K2Cd2(SO4)3 (space group P213) by HSE06 => cell volume 1124 Å³, number of atoms in the cell 76, volume per atom 14.79 Å³
cubic Mo<sub>4</sub>GaSe<sub>8</sub> (space group F-43m, cubic) by PET-OMat-S (machine-learned potential) => cell volume 1086 Å³, number of formula units Z 4
cubic ordered Al<sub>0.75</sub>Ga<sub>0.25</sub>Te (space group Pm-3m, cubic) by PBEsol => unit cell volume 193.5 Å³, number of atoms in the cell 8
cubic Ba<sub>2</sub>AgSb (space group Fm-3m, cubic) by HSEsol => unit cell volume (16 atoms) 556.0 Å³